DFT results

We ran r²SCAN on Sr₂Pd₆ZnAs (C2/m, #12) and found that its interband imaginary permittivity ε″ at 3 eV is 12 and its interband imaginary permittivity ε″ at 5 eV is 4.0.
We ran r²SCAN+rVV10 on stannite Cu₂HgSnTe₄ and found that its interband imaginary permittivity ε″ at 3 eV is 12 and its interband imaginary permittivity ε″ at 5 eV is 8.0.
When YbGa₄ (C2/m, #12) is calculated with r²SCAN, the interband imaginary permittivity ε″ at 3 eV is 27 and the interband imaginary permittivity ε″ at 5 eV is 5.8.
When Sr2Pt4Al3Si (P-4m2) is calculated with r²SCAN, the interband imaginary permittivity ε″ at 3 eV is 6.6 and the interband imaginary permittivity ε″ at 5 eV is 4.6.
When Sc2Ni2Sn (Cmmm) is calculated with r²SCAN, the interband imaginary permittivity ε″ at 0.5 eV is 41, the interband imaginary permittivity ε″ at 0.75 eV is 33, the interband imaginary permittivity ε″ at 1 eV is 25, the interband imaginary permittivity ε″ at 1.25 eV is 27, the interband imaginary permittivity ε″ at 1.5 eV is 19 and the interband imaginary permittivity ε″ at 2 eV is 14.
We ran r²SCAN on ScHf4Zr3N8 (R-3m) and found that its interband imaginary permittivity ε″ at 0.5 eV is 90, its interband imaginary permittivity ε″ at 0.75 eV is 22, its interband imaginary permittivity ε″ at 1 eV is 8.2, its interband imaginary permittivity ε″ at 1.25 eV is 3.9, its interband imaginary permittivity ε″ at 1.5 eV is 2.2 and its interband imaginary permittivity ε″ at 2 eV is 0.96.
When Zr₆Rh₅Ir (Immm, #71) is calculated with r²SCAN, the interband imaginary permittivity ε″ at 0.5 eV is 101, the interband imaginary permittivity ε″ at 0.75 eV is 48, the interband imaginary permittivity ε″ at 1 eV is 28, the interband imaginary permittivity ε″ at 1.25 eV is 21, the interband imaginary permittivity ε″ at 1.5 eV is 15 and the interband imaginary permittivity ε″ at 2 eV is 11.
We ran r²SCAN on Na₂Pt₃Ga (R-3m, #166) and found that its interband imaginary permittivity ε″ at 3 eV is 12 and its interband imaginary permittivity ε″ at 5 eV is 4.2.
We ran r²SCAN on Y5Sn3 (P63/mcm) and found that its interband imaginary permittivity ε″ at 3 eV is 11 and its interband imaginary permittivity ε″ at 5 eV is 9.4.
When Cu₂AuAlS₄ (I-42m, #121) is calculated with r²SCAN, the interband imaginary permittivity ε″ at 3 eV is 0.25 and the interband imaginary permittivity ε″ at 5 eV is 5.7.
We ran r²SCAN on Ti4Mo3Ga (Pmmm) and found that its interband imaginary permittivity ε″ at 3 eV is 18 and its interband imaginary permittivity ε″ at 5 eV is 12.
When Co4In (I4/m) is calculated with r²SCAN, the interband imaginary permittivity ε″ at 3 eV is 10 and the interband imaginary permittivity ε″ at 5 eV is 6.2.
We ran r²SCAN on LaPdPt₂ (R-3m, #166) and found that its interband imaginary permittivity ε″ at 0.5 eV is 71, its interband imaginary permittivity ε″ at 0.75 eV is 37, its interband imaginary permittivity ε″ at 1 eV is 32, its interband imaginary permittivity ε″ at 1.25 eV is 26, its interband imaginary permittivity ε″ at 1.5 eV is 32 and its interband imaginary permittivity ε″ at 2 eV is 24.
We ran r²SCAN+rVV10 on NbNi₂Te₂Se (P2₁/m, #11) and found that its interband imaginary permittivity ε″ at 0.5 eV is 30, its interband imaginary permittivity ε″ at 0.75 eV is 14, its interband imaginary permittivity ε″ at 1 eV is 11, its interband imaginary permittivity ε″ at 1.25 eV is 12, its interband imaginary permittivity ε″ at 1.5 eV is 13 and its interband imaginary permittivity ε″ at 2 eV is 14.
When Ba₃Zn₂Sn₃ (Cmcm, #63) is calculated with r²SCAN, the interband imaginary permittivity ε″ at 0.5 eV is 6.3, the interband imaginary permittivity ε″ at 0.75 eV is 12, the interband imaginary permittivity ε″ at 1 eV is 18, the interband imaginary permittivity ε″ at 1.25 eV is 22, the interband imaginary permittivity ε″ at 1.5 eV is 22 and the interband imaginary permittivity ε″ at 2 eV is 25.
When Yb3PbO (Pm-3m) is calculated with r²SCAN, the interband imaginary permittivity ε″ at 0.5 eV is 22, the interband imaginary permittivity ε″ at 0.75 eV is 17, the interband imaginary permittivity ε″ at 1 eV is 16, the interband imaginary permittivity ε″ at 1.25 eV is 17, the interband imaginary permittivity ε″ at 1.5 eV is 18 and the interband imaginary permittivity ε″ at 2 eV is 12.
We ran r²SCAN on CoNiPt (I4mm, #107) and found that its interband imaginary permittivity ε″ at 0.5 eV is 79, its interband imaginary permittivity ε″ at 0.75 eV is 55, its interband imaginary permittivity ε″ at 1 eV is 46, its interband imaginary permittivity ε″ at 1.25 eV is 39, its interband imaginary permittivity ε″ at 1.5 eV is 30 and its interband imaginary permittivity ε″ at 2 eV is 29.
When Ca₂AgSn (P4/mmm, #123) is calculated with r²SCAN, the interband imaginary permittivity ε″ at 0.5 eV is 33, the interband imaginary permittivity ε″ at 0.75 eV is 23, the interband imaginary permittivity ε″ at 1 eV is 43, the interband imaginary permittivity ε″ at 1.25 eV is 31, the interband imaginary permittivity ε″ at 1.5 eV is 19 and the interband imaginary permittivity ε″ at 2 eV is 10.
We ran r²SCAN on Ba₂Au₄AlSn₃ (P-4m2, #115) and found that its interband imaginary permittivity ε″ at 0.5 eV is 43, its interband imaginary permittivity ε″ at 0.75 eV is 31, its interband imaginary permittivity ε″ at 1 eV is 21, its interband imaginary permittivity ε″ at 1.25 eV is 19, its interband imaginary permittivity ε″ at 1.5 eV is 19 and its interband imaginary permittivity ε″ at 2 eV is 17.
When Hf3TiSn2C2 (P3m1) is calculated with r²SCAN, the interband imaginary permittivity ε″ at 0.5 eV is 25, the interband imaginary permittivity ε″ at 0.75 eV is 31, the interband imaginary permittivity ε″ at 1 eV is 24, the interband imaginary permittivity ε″ at 1.25 eV is 17, the interband imaginary permittivity ε″ at 1.5 eV is 16 and the interband imaginary permittivity ε″ at 2 eV is 16.
We ran r²SCAN on RhPt (R-3m, #166) and found that its interband imaginary permittivity ε″ at 0.5 eV is 218, its interband imaginary permittivity ε″ at 0.75 eV is 104, its interband imaginary permittivity ε″ at 1 eV is 62, its interband imaginary permittivity ε″ at 1.25 eV is 43, its interband imaginary permittivity ε″ at 1.5 eV is 36 and its interband imaginary permittivity ε″ at 2 eV is 27.
When ScRh₂In (P4/mmm, #123) is calculated with r²SCAN, the interband imaginary permittivity ε″ at 3 eV is 11 and the interband imaginary permittivity ε″ at 5 eV is 11.
When C₂₆H₂₂N₆S₈ (P-1, #2) is calculated with r²SCAN+rVV10, the interband imaginary permittivity ε″ at 0.5 eV is 0.42, the interband imaginary permittivity ε″ at 0.75 eV is 0.33, the interband imaginary permittivity ε″ at 1 eV is 0.00, the interband imaginary permittivity ε″ at 1.25 eV is 0.30, the interband imaginary permittivity ε″ at 1.5 eV is 5.9 and the interband imaginary permittivity ε″ at 2 eV is 2.8.
We ran r²SCAN on Zr₂Nb₂Pt (I4/mmm, #139) and found that its interband imaginary permittivity ε″ at 3 eV is 14 and its interband imaginary permittivity ε″ at 5 eV is 16.
We ran r²SCAN on L21 Co₂HfSi and found that its interband imaginary permittivity ε″ at 3 eV is 16 and its interband imaginary permittivity ε″ at 5 eV is 18.
We ran r²SCAN on Ag₄Al₅ (Cm, #8) and found that its interband imaginary permittivity ε″ at 0.5 eV is 123, its interband imaginary permittivity ε″ at 0.75 eV is 82, its interband imaginary permittivity ε″ at 1 eV is 58, its interband imaginary permittivity ε″ at 1.25 eV is 46, its interband imaginary permittivity ε″ at 1.5 eV is 37 and its interband imaginary permittivity ε″ at 2 eV is 26.
When Zr₂Rh₅GaB₂ (P4/mbm, #127) is calculated with r²SCAN, the interband imaginary permittivity ε″ at 3 eV is 18 and the interband imaginary permittivity ε″ at 5 eV is 14.
We ran r²SCAN on L12 LaPb₃ and found that its interband imaginary permittivity ε″ at 0.5 eV is 61, its interband imaginary permittivity ε″ at 0.75 eV is 48, its interband imaginary permittivity ε″ at 1 eV is 36, its interband imaginary permittivity ε″ at 1.25 eV is 41, its interband imaginary permittivity ε″ at 1.5 eV is 32 and its interband imaginary permittivity ε″ at 2 eV is 20.
We ran r²SCAN on La₂AlSi₃ (Imm2, #44) and found that its interband imaginary permittivity ε″ at 0.5 eV is 75, its interband imaginary permittivity ε″ at 0.75 eV is 37, its interband imaginary permittivity ε″ at 1 eV is 31, its interband imaginary permittivity ε″ at 1.25 eV is 25, its interband imaginary permittivity ε″ at 1.5 eV is 22 and its interband imaginary permittivity ε″ at 2 eV is 16.
We ran r²SCAN+rVV10 on Ca₂In₃Bi₃ (Pmmm, #47) and found that its interband imaginary permittivity ε″ at 0.5 eV is 129, its interband imaginary permittivity ε″ at 0.75 eV is 87, its interband imaginary permittivity ε″ at 1 eV is 53, its interband imaginary permittivity ε″ at 1.25 eV is 38, its interband imaginary permittivity ε″ at 1.5 eV is 27 and its interband imaginary permittivity ε″ at 2 eV is 17.
We ran r²SCAN on Y₂RuGa (P4/mmm, #123) and found that its interband imaginary permittivity ε″ at 3 eV is 15 and its interband imaginary permittivity ε″ at 5 eV is 8.2.
When BaCa3Al8 (R3m) is calculated with r²SCAN, the interband imaginary permittivity ε″ at 3 eV is 12 and the interband imaginary permittivity ε″ at 5 eV is 4.7.